Simulation summary

tetragonal Sr-Y-Sn compound Sr3YSn12 (P4/mmm, tetragonal) by r2SCAN meta-GGA => shear modulus 26.4 GPa, modulus of elasticity in tension 67.2 GPa, Poisson ratio (ν) 0.27, mass per unit volume 6.64 g/cm^3, B 48.8 GPa, elastic anisotropy (universal index) 0.23
rhombohedral Ca(OTf)2 (R-3, rhombohedral) by r2SCAN+rVV10 => shear modulus 6 GPa, modulus of elasticity in tension 15 GPa
orthorhombic Mg3MnO4 (magnesium manganese oxide) (Cmmm, orthorhombic) by r2SCAN+U => shear modulus 112 GPa, modulus of elasticity in tension 274 GPa
L10 MnGa by r2SCAN meta-GGA => shear modulus 67 GPa, modulus of elasticity in tension 165 GPa
tetragonal Mn-Co-Pt compound Mn6CoPt (P4/mmm, tetragonal) by r2SCAN meta-GGA => shear modulus 84.5 GPa, modulus of elasticity in tension 206 GPa, Poisson ratio (ν) 0.22, mass per unit volume 9.00 g/cm^3, B 122 GPa, elastic anisotropy (universal index) 0.84
triclinic Mg7WO8(O2)4 (P1, triclinic) by r2SCAN meta-GGA => shear modulus 76 GPa, modulus of elasticity in tension 190 GPa
monoclinic Ba6Rh2As (barium rhodium arsenide) (C2/m, monoclinic) by r2SCAN+rVV10 => shear modulus 8.4 GPa, modulus of elasticity in tension 22.7 GPa, Poisson ratio (ν) 0.35, mass per unit volume 5.50 g/cm^3, B 25.6 GPa, elastic anisotropy (universal index) 7.2
orthorhombic Mn3CAs (Cmcm, orthorhombic) by r2SCAN meta-GGA => shear modulus 63.9 GPa, modulus of elasticity in tension 157 GPa, Poisson ratio (ν) 0.23, mass per unit volume 6.77 g/cm^3, B 92.9 GPa, elastic anisotropy (universal index) 0.42
K2NiF4 (I4/mmm) by r2SCAN+U => shear modulus 26.7 GPa, modulus of elasticity in tension 68.9 GPa, Poisson ratio (ν) 0.29, mass per unit volume 3.37 g/cm^3, B 54.7 GPa, elastic anisotropy (universal index) 0.73 [experimental value: bulk modulus = 56.3 GPa (powder, 298 K, high-pressure XRD)]
TiNbC2 (P4/mmm) by GGA-PBEsol => shear modulus 215 GPa, modulus of elasticity in tension 520 GPa
orthorhombic silver sesquioxide (Fdd2, orthorhombic) by r2SCAN meta-GGA => shear modulus 38.8 GPa, modulus of elasticity in tension 102 GPa, Poisson ratio (ν) 0.32, mass per unit volume 7.00 g/cm^3, B 84.1 GPa, elastic anisotropy (universal index) 1.9 [experimental value: density = 7.084 g/cm³]
rhombohedral Mg-Zr compound Mg3Zr2 (R-3m, rhombohedral) by r2SCAN meta-GGA => shear modulus 28.8 GPa, modulus of elasticity in tension 74.1 GPa, Poisson ratio (ν) 0.29, mass per unit volume 3.78 g/cm^3, B 58.4 GPa, elastic anisotropy (universal index) 3.7
rhombohedral SrCa8Sb6 (strontium calcium antimonide) (R-3, rhombohedral) by r2SCAN+rVV10 => shear modulus 16.8 GPa, modulus of elasticity in tension 43.2 GPa, Poisson ratio (ν) 0.29, mass per unit volume 3.67 g/cm^3, B 30.9 GPa, elastic anisotropy (universal index) 1.8
hexagonal Sc-Pd-Au-In compound Sc3Pd2AuIn3 (P-62m, hexagonal) by r2SCAN meta-GGA => shear modulus 43.7 GPa, modulus of elasticity in tension 115 GPa, Poisson ratio (ν) 0.32, mass per unit volume 8.33 g/cm^3, B 102 GPa, elastic anisotropy (universal index) 0.34
orthorhombic Sr-Cu-Ga compound Sr4CuGa3 (Pmm2, orthorhombic) by r2SCAN meta-GGA => shear modulus 14.5 GPa, modulus of elasticity in tension 37.5 GPa, Poisson ratio (ν) 0.30, mass per unit volume 4.24 g/cm^3, B 29.9 GPa, elastic anisotropy (universal index) 0.93
rhombohedral Ca2Rh3Ge (calcium rhodium germanide) (R-3m, rhombohedral) by r2SCAN meta-GGA => shear modulus 52.2 GPa, modulus of elasticity in tension 137 GPa, Poisson ratio (ν) 0.32, mass per unit volume 7.27 g/cm^3, B 124 GPa, elastic anisotropy (universal index) 0.47
trigonal K3Mg3Mn2Zn7P9 (P3m1, trigonal) by r2SCAN meta-GGA => shear modulus 35 GPa, modulus of elasticity in tension 86 GPa
tetragonal TlYTe4 (thallium yttrium telluride) (P4/nbm, tetragonal) by r2SCAN meta-GGA => shear modulus 18 GPa, modulus of elasticity in tension 46 GPa
tetragonal La-Al-Bi compound La6AlBi (P4/mmm, tetragonal) by r2SCAN meta-GGA => shear modulus 20.4 GPa, modulus of elasticity in tension 52.6 GPa, Poisson ratio (ν) 0.29, mass per unit volume 6.96 g/cm^3, B 41.4 GPa, elastic anisotropy (universal index) 0.82
Sc3ZnC4 (Immm) by r2SCAN meta-GGA => shear modulus 117 GPa, modulus of elasticity in tension 282 GPa, Poisson ratio (ν) 0.20, mass per unit volume 4.41 g/cm^3, B 158 GPa, elastic anisotropy (universal index) 0.19
rhombohedral Mg-Ti-Fe-Ga compound MgTi2Fe8Ga (R3m, rhombohedral) by r2SCAN meta-GGA => shear modulus 81.5 GPa, modulus of elasticity in tension 197 GPa, Poisson ratio (ν) 0.21, mass per unit volume 6.74 g/cm^3, B 112 GPa, elastic anisotropy (universal index) 0.16
Sn2WO5 (P21/c) by r2SCAN+rVV10 => shear modulus 18 GPa, modulus of elasticity in tension 45 GPa
rhombohedral Ca-Ni-Pd compound Ca2NiPd3 (R-3m, rhombohedral) by r2SCAN meta-GGA => shear modulus 42.5 GPa, modulus of elasticity in tension 112 GPa, Poisson ratio (ν) 0.32, mass per unit volume 7.11 g/cm^3, B 103 GPa, elastic anisotropy (universal index) 0.30
cubic RbSm3F10 (rubidium samarium fluoride) (Fm-3m, cubic) by r2SCAN meta-GGA => shear modulus 42.3 GPa, modulus of elasticity in tension 110 GPa, Poisson ratio (ν) 0.30, mass per unit volume 5.77 g/cm^3, B 89.7 GPa, elastic anisotropy (universal index) 0.04